DFT results

| Crystal | Space group | Theory | Remark | Result |
|---|---|---|---|---|
| ZnZr2N2Cl4 | Pmm2, #25 | r2SCAN+rVV10 | - | net magnetic moment 0.00 μB/formula unit |
| Mn2GaCrS4 | P-3m1 | r²SCAN | - | M_tot per f.u. 0.00 μ_B |
| MgHgO2 | R-3m, #166 | HSE | - | net magnetic moment 0.00 μB per formula unit |
| AgBi2VO6 | P21 | r²SCAN | - | total spin moment 0.00 μB per formula unit |
| Cs2TeSe4 | C2/m, #12 | r2SCAN+rVV10 | - | magnetic moment 0.00 μB per formula unit |
| MnPt6In | P4/mmm | PBEsol+SOC | - | net magnetic moment 3.99 μB/formula unit |
| KCeHgCl6 | P-31c | r2SCAN+rVV10 | - | net magnetic moment 0.00 μB per formula unit |
| Cu2GaO4 | R-3m, #166 | r²SCAN | - | total spin moment per formula unit 0.00 μB |
| BiGeS4 | P21212, #18 | r²SCAN | - | magnetic moment 0.00 μB per formula unit |
| B6O7N5H11 | P21, #4 | HSE06+D3 | - | M_tot per f.u. 0.00 μ_B |
| CuFeS2 | I-42d, #122 | revPBE | in its own antiferromagnetic order | net magnetic moment 0.00 μB per formula unit |
| Tl2CuO4 | Cmce, #64 | r²SCAN | - | net magnetic moment 0.00 μB per formula unit |
| ZnMnSSe | R3m, #160 | GGA-PBEsol | not the ground state | net magnetic moment 4.86 μB per formula unit |
| FePd2Pt2 | Cm, #8 | HSE | another spin order may be lower | M_tot per f.u. 5.03 μ_B |
| BaCo4N2 | C2/m, #12 | r²SCAN | the magnetic order is undecided | net magnetic moment 7.48 μB/formula unit |
| MoF5 | C2/c, #15 | DFT-LDA | - | M_tot per f.u. 1.00 μ_B |